crystal, symmetry, functional, screening parameter [Å⁻¹]
CdGaTe2I, Cm, a fit to the RPA's screening (on r2SCAN's bands), 1.14